Computed values

Task: estimate the r2SCAN with HSE06 band edges result for a C_O center in tetragonal strontium tungstate (SrWO4) [#125].
Answer: number of unpaired electrons per defect of charge +4 0.00, number of unpaired electrons per defect of charge +3 1, number of unpaired electrons per defect of charge +2 0.00, number of unpaired electrons per defect of charge +1 1, number of unpaired electrons per defect of charge 0 0.00 and number of unpaired electrons per defect of charge -1 1

Q: What does r2SCAN+rVV10 with HSE06 band edges give for Br on S's site in Tl3SbS3 [R3m] (remark: further charges may be stable)?
A: The number of unpaired electrons per defect of charge +1 is 0.00 and the number of unpaired electrons per defect of charge 0 is 1.

Task: estimate the r2SCAN+rVV10 with HSE06 band edges result for Sb on In's site in InGa2Sb3 [Cc] (remark: further charges may be stable).
Answer: number of unpaired electrons per defect of charge +2 0.00 and number of unpaired electrons per defect of charge +1 1

Q: What does r2SCAN with HSE06 band edges give for a H_i center in cubic platinum pernitride (PtN2) [#205]?
A: The number of unpaired electrons per defect of charge +1 is 0.00, the number of unpaired electrons per defect of charge 0 is 1 and the number of unpaired electrons per defect of charge -1 is 0.00.

Q: What does r2SCAN with HSE06 band edges give for an Al_As center in wurtzite aluminum arsenide [#186]?
A: The number of unpaired electrons per defect of charge +2 is 2, the number of unpaired electrons per defect of charge 0 is 2, the number of unpaired electrons per defect of charge -1 is 1 and the number of unpaired electrons per defect of charge -2 is 0.00.

Q: What does r2SCAN with HSE06 band edges give for a Vac_Sn center in cubic barium stannate?
A: The number of unpaired electrons per defect of charge +3 is 1, the number of unpaired electrons per defect of charge +2 is 0.00, the number of unpaired electrons per defect of charge +1 is 1, the number of unpaired electrons per defect of charge 0 is 2 and the number of unpaired electrons per defect of charge -3 is 1.

Task: estimate the r2SCAN with HSE06 band edges result for Mg vacancy in clinoenstatite (MgSiO3) [P21/c] (site 4e at 0.24 0.01 0.46).
Answer: number of unpaired electrons per defect of charge -1 1 and number of unpaired electrons per defect of charge -2 0.00

Q: What does r2SCAN with HSE06 band edges give for Al on Ti's site in Bi2Ti4O11 [C2/c] (site 8f at 0.15 0.26 0.02)?
A: The number of unpaired electrons per defect of charge +2 is 1, the number of unpaired electrons per defect of charge +1 is 0.00 and the number of unpaired electrons per defect of charge -1 is 0.00.

Q: What does r2SCAN with HSE06 band edges give for a Vac_S center in monoclinic KCu4AsS4 [#4] (Wyck. 2a, frac. coords. 0.34 0.44 0.95) (remark: further charges may be stable)?
A: The number of unpaired electrons per defect of charge +1 is 1 and the number of unpaired electrons per defect of charge 0 is 0.00.

Q: What does r2SCAN+rVV10 with HSE06 band edges give for a Si_Ga center in monoclinic Cu3Ga3Te4Se2 [#5] (4c site (0.12, 1.0, 0.86))?
A: The number of unpaired electrons per defect of charge +1 is 0.00 and the number of unpaired electrons per defect of charge 0 is 1.

Q: What does r2SCAN+rVV10 with HSE06 band edges give for a Th_i center in tetragonal thorium nitride iodide (ThNI) [#129]?
A: The number of unpaired electrons per defect of charge +4 is 0.00, the number of unpaired electrons per defect of charge +3 is 1, the number of unpaired electrons per defect of charge +2 is 2, the number of unpaired electrons per defect of charge +1 is 1, the number of unpaired electrons per defect of charge 0 is 0.00 and the number of unpaired electrons per defect of charge -1 is 1.

Q: What does r2SCAN with HSE06 band edges give for an Al_i center in rhombohedral ordered Ga0.5Al0.5P [#160] (remark: further charges may be stable)?
A: The number of unpaired electrons per defect of charge +3 is 0.00, the number of unpaired electrons per defect of charge +2 is 1 and the number of unpaired electrons per defect of charge +1 is 0.00.